| formula | space group | functional | volume of the conventional unit cell (4 atoms) [Å³] |
|---|---|---|---|
| cubic Ru | Fm-3m | r²SCAN | 54.24 |